DFT results

| compound | space group | theory | remark | result |
|---|---|---|---|---|
| AuMnSb | No. 129 | AM05 | not the ground state | total spin moment 3.17 μB/formula unit |
| PaZrSe4 | No. 12 | r2SCAN+rVV10 | - | total magnetic moment 1.0 μB per formula unit |
| Li2CuSb | No. 216 | r²SCAN | - | total spin moment per formula unit 0.00 μB |
| MnAg7AuCu2 | No. 8 | r²SCAN | another spin order may be lower | total spin moment per formula unit 4.39 μB |
| InB | No. 166 | r²SCAN | - | net magnetic moment 0.00 μB/formula unit |
| CaCu2O2 | I41/amd | r2SCANh | - | net moment 0.00 μB per formula unit |
| CoRhNi6Cu6 | No. 6 | r2SCAN-L | another spin order may be lower | total magnetic moment per formula unit 5.68 μB |
| CuS | No. 179 | GGA-PBE | - | magnetic moment 0.00 μB per formula unit |
| CoC | Fm-3m | r2SCAN+rVV10 | - | net magnetic moment per formula unit 0.4 μB |
| K2NaCu2Br6 | No. 12 | r2SCAN+U+rVV10 | - | magnetic moment 0.00 μB/formula unit |
| hexagonal SmPO4 | - | r²SCAN | 4f moments left out | total spin moment 0.00 μB per formula unit |
| Pu2Ni2Sn | P4/mbm | HSE | not the ground state | magnetic moment 10.26 μB/formula unit |
| Sc2V | P-6m2 | GGA-PBE | another spin order may be lower | total spin moment per formula unit 0.81 μB |
| Ta2W | I4/mmm | r²SCAN | - | magnetic moment 0.00 μB per formula unit |
| Ti5S8 | No. 12 | GGA-PBE | - | magnetic moment 0.00 μB per formula unit |
| ScHfN | No. 160 | r²SCAN | the magnetic order is undecided | net moment 0.13 μB per formula unit |
| KAc2Te3 | No. 164 | r²SCAN | - | total spin moment 0.00 μB per formula unit |
| Mg2NbN3 | No. 40 | r²SCAN | - | magnetic moment per formula unit 0.00 μB |
| Ta6ReAu | Pm-3 | r2SCAN+rVV10 | - | total spin moment 0.00 μB/formula unit |
| scheelite-type BaWO4 | - | r2SCANh | - | total spin moment 0.00 μB/formula unit |
| CrMoPt6 | No. 187 | HISS | another spin order may be lower | magnetic moment per formula unit 5.97 μB |
| Hf2Ta2C2AsP | No. 186 | r²SCAN | - | magnetic moment per formula unit 0.00 μB |
| CeN | No. 225 | r²SCAN | - | net magnetic moment 0.69 μB/formula unit |
| Rb4CuO2I2 | Ibam | r2SCAN+rVV10 | - | total magnetic moment 0.00 μB per formula unit |